{"compound": "Li4La3Ge4", "space_group": "Immm", "method": "r2SCAN meta-GGA", "optical reflectivity R at 450 nm [%]": 49, "optical reflectivity R at 550 nm [%]": 43, "optical reflectivity R at 633 nm [%]": 43, "optical reflectivity R at 650 nm [%]": 43}
{"compound": "YAl₄Sn", "space_group": "F4̄3m", "method": "r2SCAN meta-GGA", "optical reflectivity R at 450 nm [%]": 70, "optical reflectivity R at 550 nm [%]": 73, "optical reflectivity R at 633 nm [%]": 75, "optical reflectivity R at 650 nm [%]": 77}
{"compound": "HfPd₃Al₂", "space_group": "P3̄m1", "method": "r2SCAN meta-GGA", "optical reflectivity R at 450 nm [%]": 37, "optical reflectivity R at 550 nm [%]": 48, "optical reflectivity R at 633 nm [%]": 50, "optical reflectivity R at 650 nm [%]": 51}
{"compound": "Y₃Te₂S₂", "space_group": "C2/m", "method": "r2SCAN+rVV10", "optical reflectivity R at 450 nm [%]": 26, "optical reflectivity R at 550 nm [%]": 25, "optical reflectivity R at 633 nm [%]": 18, "optical reflectivity R at 650 nm [%]": 17}
{"compound": "Hf5AuSb3", "space_group": "P63/mcm", "method": "r2SCAN meta-GGA", "optical reflectivity R at 450 nm [%]": 46, "optical reflectivity R at 550 nm [%]": 52, "optical reflectivity R at 633 nm [%]": 54, "optical reflectivity R at 650 nm [%]": 54}
{"compound": "Ti₃FeNi₂", "space_group": "P4/mmm", "method": "r2SCAN meta-GGA", "optical reflectivity R at 450 nm [%]": 50, "optical reflectivity R at 550 nm [%]": 48, "optical reflectivity R at 633 nm [%]": 46, "optical reflectivity R at 650 nm [%]": 46}
{"compound": "Pd2P", "space_group": "Pnma", "method": "r2SCAN meta-GGA", "optical reflectivity R at 450 nm [%]": 46, "optical reflectivity R at 550 nm [%]": 53, "optical reflectivity R at 633 nm [%]": 57, "optical reflectivity R at 650 nm [%]": 58}
{"compound": "YPd₂Sn₂", "space_group": "P4/nmm", "method": "r2SCAN meta-GGA", "optical reflectivity R at 450 nm [%]": 42, "optical reflectivity R at 550 nm [%]": 48, "optical reflectivity R at 633 nm [%]": 58, "optical reflectivity R at 650 nm [%]": 62}
{"compound": "SrCa₂P", "space_group": "R3̄m", "method": "r2SCAN+rVV10", "optical reflectivity R at 450 nm [%]": 23, "optical reflectivity R at 550 nm [%]": 23, "optical reflectivity R at 633 nm [%]": 34, "optical reflectivity R at 650 nm [%]": 39}
{"compound": "Nb14RhGa", "space_group": "Cmmm", "method": "r2SCAN meta-GGA", "optical reflectivity R at 450 nm [%]": 55, "optical reflectivity R at 550 nm [%]": 62, "optical reflectivity R at 633 nm [%]": 65, "optical reflectivity R at 650 nm [%]": 66}
{"compound": "MoRu₃", "space_group": "P6̄m2", "method": "r2SCAN meta-GGA", "optical reflectivity R at 450 nm [%]": 70, "optical reflectivity R at 550 nm [%]": 70, "optical reflectivity R at 633 nm [%]": 67, "optical reflectivity R at 650 nm [%]": 69}
{"compound": "Y4Mg3Ni", "space_group": "P4/mmm", "method": "r2SCAN meta-GGA", "optical reflectivity R at 450 nm [%]": 48, "optical reflectivity R at 550 nm [%]": 48, "optical reflectivity R at 633 nm [%]": 51, "optical reflectivity R at 650 nm [%]": 52}